Calculated properties

Bi3Se4 in Cmmm by r2SCAN+rVV10 → plasma frequency 4.84 eV, rms Fermi velocity 8.36 ×10⁵ m/s, resistivity times mean free path 19.3 ×10⁻¹⁶ Ω m², lowest plasma frequency 4.37 eV, highest plasma frequency 5.10 eV, resistivity times mean free path along best axis 18.1 ×10⁻¹⁶ Ω m²
trigonal KCaSbI₆ in P312 by r2SCAN shifted to the HSE06 gap + SOC → refractive index at long wavelengths 2.20, electronic permittivity 4.86, refractive index at 589 nm 2.43, birefringence at long wavelengths 0.026, birefringence at 589 nm 0.050, Abbe number 5.3
tetragonal Ba₂Zn₄In₃Ge in P4̄m2 by r²SCAN → quadrupole coupling size (Ge) 45.5 MHz, highest NQR line (Ge) 7.59 MHz
ScNi6P4 in P-6m2 by GGA-PBEsol → phonon-limited resistivity at 300 K 31.3 μΩ cm
GaAs(110)/cubic HfO₂(110) by r2SCAN+rVV10 with HSE06 band edges → valence offset (film less substrate) 3.17 eV, conduction offset (film less substrate) -0.96 eV; vs measured: the interface of GaAs with HfO2: valence band offset = 2.59 eV (GaAs's edge is the higher, film, HR-XPS core-level); the interface of HfO2 with GaAs: conduction band offset = 1.9 eV (in size)
C8H20N2O10 in P21/c by r2SCAN+rVV10 → energy above hull 130 meV/atom, cohesive energy 4.36 eV/atom, density 1.54 g/cm³
BaZrGe3O9 in P-6c2 by r²SCAN → strongest Raman line 506 cm-1, strongest Raman line percent of area 23, strongest Raman line efficiency 82 ×10⁻⁹ per cm per sr, total Raman efficiency 350 ×10⁻⁹ per cm per sr, mean electronic permittivity 3.11
trigonal Hf₂TiSe₆ in P3̄m1 by r2SCAN+D3(BJ) → volume 24.1 Å³/atom
Pt2Sb in Aea2 by r²SCAN → plasma frequency 3.10 eV, rms Fermi velocity 3.73 ×10⁵ m/s, resistivity times mean free path 20.9 ×10⁻¹⁶ Ω m², lowest plasma frequency 2.70 eV, highest plasma frequency 3.76 eV, resistivity times mean free path along best axis 16.5 ×10⁻¹⁶ Ω m²
hexagonal MnRuAs in P6̄2m by r²SCAN → largest atomic moment 3.90 μB, size of the spin polarisation at Fermi level 50 %, lead of parallel spins over the best other order 37 meV per magnetic atom
hexagonal Mn₂GaN in P6₃/mmc, double counting: following, bands: r2scan, kelvin: 600 by r2SCAN+DMFT at 600 K, paramagnetic → paramagnet's gap by DMFT 0.0 eV, paramagnet's largest lasting local moment along one axis by DMFT 1.25 μB, largest instantaneous local moment along one axis by DMFT 2.30 μB
tetragonal ordered GaSb₀.₅P₀.₅ in P4̄m2, electron transport by r2SCAN + SOC (remark: The undoped crystal's own electrons and holes change the coefficient by 10 μV/K or more up to 10¹⁸ per cm³ at 600 K and up to 10¹⁹ at 900 K, and the second set's often at heavier doping and lower temperature too. Those values hang on the gap, and on giving electrons and holes the same relaxation time. r2SCAN usually makes a gap too narrow. HSE06 gives these bands a gap of 0.68 eV) → Seebeck coefficient at 300 K (doping 1e+18 per cm³) -274 μV/K, Seebeck coefficient at 300 K (doping 1e+19 per cm³) -148 μV/K, Seebeck coefficient at 300 K (doping 1e+20 per cm³) -56 μV/K
LaSc2 in P-3m1 by r²SCAN → site moments (La) -0.08 μB
orthorhombic V₂IrRh in Cmmm, +3.6% shear strain between [100] and [001] by r²SCAN → calculated band gap 0.00 eV
hexagonal Sc₃Cu₂Zn₃ in P6̄2m by r²SCAN → interband ε2 (3 eV) 7.3, interband ε2 (5 eV) 9.2
KTi(SO4)2·H2O in P21/m by r2SCAN+U shifted to the HSE06 gap → refractive index at long wavelengths 1.64, electronic permittivity 2.68, refractive index at 589 nm 1.65, birefringence at long wavelengths 0.039, birefringence at 589 nm 0.041, Abbe number 48
orthorhombic lithium oxide in Pnma, -0.8% uniaxial strain along [100] by PET-OMAD-S (machine-learned potential) → energy relative to the unstrained cell 0.259 meV/atom, uniaxial stress, positive in tension -1.344 GPa
Ag4SbTe in P4/mmm by r²SCAN → nearest neighbours (Ag–Sb) 2.84 Å, nearest neighbours (Ag–Te) 2.93 Å
2H-silver indium oxide by r²SCAN → rms displacement along one axis at 298 K (Ag) 0.120 Å, rms displacement along one axis at 298 K (In) 0.075 Å, rms displacement along one axis at 298 K (O) 0.083 Å
monoclinic BaAg₂Bi₂O₆ in C2/m by r²SCAN (remark: metallic, and in good metals electrons carry most of the heat) → bulk over shear modulus 5.32, longitudinal sound speed 3.64 km/s, transverse sound speed 1.41 km/s, mean sound speed 1.60 km/s, Debye temperature 175 K, minimum lattice thermal conductivity 0.49 W/(m K)
baddeleyite (zirconia), Hf–vacancy complex (HfZr–VO) by HSE → transition level above valence band (+2/+1) 3.71 eV, transition level below conduction band (+2/+1) 1.50 eV, transition level above valence band (+1/0) 4.01 eV, transition level below conduction band (+1/0) 1.19 eV, transition level above valence band (0/-1) 4.98 eV, transition level below conduction band (0/-1) 0.22 eV
hexagonal ordered MgSe₀.₇₅S₀.₂₅ in P6̄m2, (112̄0) surface plane by r2SCAN+rVV10 → surface energy 0.80 J/m2
Te2SO7 in Pmn21, holes by HSE06 + SOC → Seebeck coefficient at 600 K (doping 1e+18 per cm³) 690 μV/K, Seebeck coefficient at 600 K (doping 1e+19 per cm³) 492 μV/K, Seebeck coefficient at 600 K (doping 1e+20 per cm³) 295 μV/K, Seebeck coefficient at 600 K (doping 1e+21 per cm³) 109 μV/K
orthorhombic ordered Ba₀.₅Sr₀.₅Au in Amm2 by r²SCAN → permittivity at 633 nm (ε1) -4.1, permittivity at 633 nm (ε2) 5.4
triclinic C₂₂H₄₄N₂O₄ in P1̄ by r2SCAN+rVV10 → elastic constant (C24) -16.2 GPa, elastic constant (C25) -7.7 GPa, elastic constant (C26) 4.9 GPa, elastic constant (C34) -13.0 GPa, elastic constant (C35) -5.4 GPa, elastic constant (C36) 7.1 GPa
orthorhombic RbTl₃Br₄ in Cmmm by r2SCAN+rVV10 shifted to the HSE06 gap → refractive index at long wavelengths 2.04, electronic permittivity 4.15, refractive index at 589 nm 2.13, birefringence at long wavelengths 0.003, birefringence at 589 nm 0.003, Abbe number 14
hexagonal titanium monosulfide in P6̄m2, neutral S vacancy (VS), S-rich by r²SCAN → unrelaxed formation energy 4.84 eV, change of net moment 0.0 μB
orthorhombic Dy₂OS₂ in Pnma, N at the S position (NS), site 4c at 0.4 0.25 0.01 by r2SCAN with HSE06 band edges (remark: further charges may be stable) → zero phonon line (electron capture at charge 0) 2.36 eV, relaxation energy (electron capture at charge 0) 0.72 eV, mean phonon energy (electron capture at charge 0) 36 meV, lower bound on the Huang Rhys factor (electron capture at charge 0) 20.1, classical barrier to nonradiative capture (electron capture at charge 0) 0.95 eV, emission peak if radiative (electron capture at charge 0) 1.65 eV
trigonal Cd₂GeCl₆ in P3̄1m by r2SCAN+rVV10 → mean Bader basin volume (Cd) 15.8 Å³, mean Bader basin volume (Ge) 16.4 Å³, mean Bader basin volume (Cl) 29.3 Å³
YAgSe2 in P212121 by r²SCAN → calculated band gap 1.57 eV
tetragonal ErPaV₂O₈ in I4̄ by r²SCAN → net moment without 4f moments 2 μB per formula unit, magnetisation without 4f moments 0.17 T
triclinic BaAlGaSiSe₆ in P1 by GGA-PBEsol → static permittivity 14.1